{"compound": "OsThH₆", "space_group": "R3̄m, no. 166", "method": "r2SCAN", "volume of the conventional unit cell (hexagonal axes) [Å³]": 208.1, "number of formula units Z": 3}
{"compound": "ZrMoO5", "space_group": "C2/c", "method": "CHGNet 0.3.0+D3(BJ) (machine-learned potential)", "volume of the conventional unit cell [Å³]": 456.1, "number of formula units Z": 4}
{"compound": "SnNiAu₂", "space_group": "P4/mmm, no. 123", "method": "optB86b-vdW", "volume of the conventional unit cell [Å³]": 67.43, "number of formula units Z": 1}
{"compound": "copper aluminum oxide", "space_group": "R3̄m, no. 166", "method": "MACE-MPA-0 (machine-learned potential)", "volume of the conventional unit cell (hexagonal axes, Z = 3) [Å³]": 116.7}
{"compound": "C₂₈H₃₀O₂N₈Se₈S₄", "space_group": "P1̄, no. 2", "method": "HSE06+D3", "volume of the conventional unit cell (Z = 1) [Å³]": 960.0}
{"compound": "Au₃V", "space_group": "Pm3̄m, no. 221", "method": "MACE-MPA-0 (machine-learned potential)", "volume of the conventional unit cell [Å³]": 70.44, "number of atoms in the cell": 4}
{"compound": "Cu₅S₄Se", "space_group": "R3m, no. 160", "method": "PBE", "volume of the conventional unit cell (hexagonal axes, 30 atoms) [Å³]": 550.3}
{"compound": "In₃Ag₄Sn", "space_group": "P6̄m2, no. 187", "method": "HSE06", "volume of the conventional unit cell [Å³]": 173.6, "number of atoms in the cell": 8}
{"compound": "Ga2CS", "space_group": "R3m", "method": "vdW-DF2", "volume of the conventional unit cell (hexagonal axes) [Å³]": 218.7, "number of atoms in the cell": 12}
{"compound": "GaMnSi", "space_group": "Fdd2, no. 43", "method": "r2SCAN", "volume of the conventional unit cell [Å³]": 308.4, "number of atoms in the cell": 24}
{"compound": "TaFeCSe₂", "space_group": "P3m1, no. 156", "method": "HSE06+D3(BJ)", "volume of the conventional unit cell [Å³]": 73.15, "number of atoms in the cell": 5, "volume per atom [Å³]": 14.63}
{"compound": "AgRhCa", "space_group": "Imma, no. 74", "method": "MACE-MPA-0 (machine-learned potential)", "volume of the conventional unit cell (Z = 4) [Å³]": 240.8}
{"compound": "Zn₃PbSeTe₃", "space_group": "Pmm2, no. 25", "method": "r2SCAN", "volume of the conventional unit cell [Å³]": 248.5, "number of formula units Z": 1}
{"compound": "Co₄Ir₂AlTi", "space_group": "Pmm2, no. 25", "method": "MACE-MPA-0 (machine-learned potential)", "volume of the conventional unit cell [Å³]": 101.0, "number of atoms in the cell": 8}
{"compound": "ZrNiPt2", "space_group": "P4/mmm", "method": "r2SCAN", "volume of the conventional unit cell (Z = 1) [Å³]": 60.92, "volume per atom [Å³]": 15.23}
{"compound": "MnPb₂O₄", "space_group": "P4̄2₁c, no. 114", "method": "r2SCAN+D3", "volume of the conventional unit cell (56 atoms) [Å³]": 836.6}
{"compound": "PtSr₄O₆", "space_group": "Cmce, no. 64", "method": "r2SCAN", "volume of the conventional unit cell (Z = 4) [Å³]": 660.9}
{"compound": "strontium zinc tantalate", "space_group": "P3̄m1, no. 164", "method": "r2SCAN", "volume of the conventional unit cell (15 atoms) [Å³]": 194.1}
{"compound": "arsenic triselenide", "space_group": "C2/m, no. 12", "method": "PBEsol+D3(BJ)", "volume of the conventional unit cell [Å³]": 434.0, "number of formula units Z": 4, "volume per atom [Å³]": 21.70}
{"compound": "2H-SnS2", "space_group": "P-3m1", "method": "optB88-vdW", "volume of the conventional unit cell [Å³]": 70.18, "number of atoms in the cell": 3}
{"compound": "VSnLa₃O₈", "space_group": "Cmcm, no. 63", "method": "PBE+U", "volume of the conventional unit cell [Å³]": 838.8, "number of atoms in the cell": 52}
{"compound": "SnPSe", "space_group": "Pnna", "method": "r2SCAN+rVV10", "volume of the conventional unit cell [Å³]": 665.0, "number of formula units Z": 8}
{"compound": "3R-YCuO₂", "method": "PBEsol", "volume of the conventional unit cell (hexagonal axes, 12 atoms) [Å³]": 180.4}
{"compound": "AlSCl", "space_group": "C2/m", "method": "r2SCAN+D3(BJ)", "volume of the conventional unit cell [Å³]": 282.7, "number of atoms in the cell": 12, "volume per atom [Å³]": 23.56}
{"compound": "Pt2MnSi", "space_group": "Cmcm", "method": "r2SCAN", "volume of the conventional unit cell [Å³]": 238.6, "number of formula units Z": 4, "volume per atom [Å³]": 14.91}
{"compound": "PdTa", "space_group": "P4/mmm, no. 123", "method": "r2SCAN+SOC", "volume of the conventional unit cell (2 atoms) [Å³]": 32.09, "volume per atom [Å³]": 16.04}
{"compound": "TiZrHf₂O₈", "space_group": "I4̄, no. 82", "method": "LDA", "volume of the conventional unit cell [Å³]": 251.6, "number of formula units Z": 2}
{"compound": "Mn₂Ni₃Pd₃N₂", "space_group": "P4mm, no. 99", "method": "MACE-MPA-0 (machine-learned potential)", "volume of the conventional unit cell [Å³]": 123.8, "number of formula units Z": 1, "volume per atom [Å³]": 12.38}
{"compound": "Ra2Pd2Ag", "space_group": "Immm", "method": "r2SCAN+rVV10", "volume of the conventional unit cell (10 atoms) [Å³]": 277.7}
{"compound": "Y₂Sr₂Se₅", "space_group": "C2/m, no. 12", "method": "r2SCAN", "volume of the conventional unit cell (144 atoms) [Å³]": 4444}
{"compound": "Sn₄Mn₆LaGe₂", "space_group": "P6/mmm, no. 191", "method": "PBEsol", "volume of the conventional unit cell (13 atoms) [Å³]": 212.3}
{"compound": "tetragonal Na3PS4", "space_group": "P-421c", "method": "r2SCAN+D3", "volume of the conventional unit cell (16 atoms) [Å³]": 328.8, "volume per atom [Å³]": 20.55}